We ran DFT (r2SCAN) on Mg4NiRh5 (P4/mmm) and found that its states at the Fermi level per eV per atom of its element (Ni 3d) is 0.85 and its states at the Fermi level per eV per atom of its element (Rh 4d) is 0.60.
We ran r2SCAN-L on K3SmGa3B12S12I (P6322) and found that its formation energy is -0.9 eV/atom.